[r²SCAN+rVV10] BaPd3Zn5 (Cmcm): net magnetization = 0.00 μB/atom
[GGA-PBE] CaY (Pm-3m): net magnetization = 0.00 μB/atom
[r²SCAN] Tl3CuO2 (C2/c): net magnetization = 0.00 μB/atom
[r²SCAN] Al2VO4(PO4) (P2_12_12): net magnetization = 0.00 μB/atom
[r²SCAN+rVV10] As2SO4F4 (P-4): net magnetization = 0.00 μB/atom
[r²SCAN] corundum-type rhodium(III) oxide: net magnetization = 0.00 μB/atom
[r²SCAN] Hf2Ta2Cu3 (P6/mmm): net magnetization = 0.00 μB/atom
[r²SCAN] Rh4Ga5 (C2/m): net magnetization = 0.00 μB/atom
[r²SCAN+rVV10] PbTiO3 (lead titanate) (R-3c): net magnetization = 0.00 μB/atom
[r²SCAN] RhGaAs (F-43m): net magnetization = 0.00 μB/atom
[r²SCAN] Ba2TiSnO6 (R-3m): net magnetization = 0.00 μB/atom
[r²SCAN] AgCoMn2Se4 (I-4): net magnetization = 0.75 μB/atom
[r²SCAN] BaS2 (barium disulfide) (C2/c): net magnetization = 0.00 μB/atom
[GGA-PBEsol] CuScOS (P4/nmm): net magnetization = 0.00 μB/atom
[r²SCAN] TaIr5BeP (P4/mmm): net magnetization = 0.00 μB/atom
[HSE] Hg2SnSe4 (Pc): net magnetization = 0.00 μB/atom